First-principles data

Sc6Al2CN [Fm-3m] by r2SCAN meta-GGA -> energy above hull 0.0 meV/atom, cohesive energy 5.33 eV/atom, states at Fermi level 0.32 per eV per atom, unenhanced Sommerfeld coefficient 7.6 mJ/(mol K²), density 3.29 g/cm³
Ca3Cu2Ga2 [Pbcm] by r2SCAN meta-GGA -> energy above hull 1 meV/atom, cohesive energy 3.18 eV/atom, states at Fermi level 0.47 per eV per atom, unenhanced Sommerfeld coefficient 7.77 mJ/(mol K²), density 4.18 g/cm³
Ca3MgZn4 [P4/mmm] by r2SCAN meta-GGA -> energy above hull 81 meV/atom, cohesive energy 1.92 eV/atom, states at Fermi level 0.52 per eV per atom, unenhanced Sommerfeld coefficient 9.76 mJ/(mol K²), density 3.73 g/cm³
Sc4IrAg [F-43m] by r2SCAN meta-GGA -> energy above hull 27 meV/atom, cohesive energy 4.88 eV/atom, states at Fermi level 0.95 per eV per atom, unenhanced Sommerfeld coefficient 13.44 mJ/(mol K²), density 6.39 g/cm³, formation energy with spin-orbit coupling -0.527 eV/atom
Co2PdAl3 [P4/mmm] by r2SCAN meta-GGA -> energy above hull 24 meV/atom, cohesive energy 4.70 eV/atom, states at Fermi level 0.31 per eV per atom, unenhanced Sommerfeld coefficient 4.32 mJ/(mol K²), density 6.81 g/cm³
Zr5Ge2Te [I4/mcm] by r2SCAN meta-GGA -> energy above hull 0.0 meV/atom, cohesive energy 5.68 eV/atom, states at Fermi level 0.57 per eV per atom, unenhanced Sommerfeld coefficient 10.80 mJ/(mol K²), density 7.38 g/cm³, formation energy with spin-orbit coupling -0.871 eV/atom
CuCr4O12 [C2] by r2SCAN+U -> energy above hull 106 meV/atom, states at Fermi level 0.04 per eV per atom, unenhanced Sommerfeld coefficient 1.5 mJ/(mol K²), density 3.30 g/cm³
Ta6Mn5Ru [Immm] by r2SCAN meta-GGA -> energy above hull 0.0 meV/atom, cohesive energy 6.03 eV/atom, states at Fermi level 0.22 per eV per atom, unenhanced Sommerfeld coefficient 6.4 mJ/(mol K²), density 14.05 g/cm³, formation energy with spin-orbit coupling -0.196 eV/atom
La12ZnAl3 [P4/mmm] by r2SCAN meta-GGA -> energy above hull 53 meV/atom, cohesive energy 3.90 eV/atom, states at Fermi level 1.24 per eV per atom, unenhanced Sommerfeld coefficient 46.6 mJ/(mol K²), density 6.10 g/cm³
Ba3Sn4Bi [I4/mcm] by r2SCAN meta-GGA -> energy above hull 25 meV/atom, cohesive energy 3.45 eV/atom, states at Fermi level 0.58 per eV per atom, unenhanced Sommerfeld coefficient 10.96 mJ/(mol K²), density 6.27 g/cm³, formation energy with spin-orbit coupling -0.787 eV/atom
Ta5Ru6Sb [Immm] by r2SCAN meta-GGA -> energy above hull 68 meV/atom, cohesive energy 7.04 eV/atom, states at Fermi level 0.61 per eV per atom, unenhanced Sommerfeld coefficient 17.2 mJ/(mol K²), density 14.3 g/cm³, formation energy with spin-orbit coupling -0.365 eV/atom
TmCo2B2C [I4/mmm] by r2SCAN meta-GGA -> energy above hull 22 meV/atom, states at Fermi level 0.44 per eV per atom, unenhanced Sommerfeld coefficient 6.24 mJ/(mol K²), density 8.47 g/cm³, net moment without 4f moments 0.00 μB per formula unit